Compound	Symmetry	System	Method	Work function Φ [eV]
InPd2Sr2 (001)	No. 15	terminated by In over Sr	r²SCAN	3.32
IrAlSi6	R-3m	(01-15) surface	r²SCAN	4.65